DFT results

* Cd5S4Te in R3m: r2SCAN meta-GGA (remark: doubtful) lattice thermal conductivity along the c axis at 300 K 2.657 W/(m K)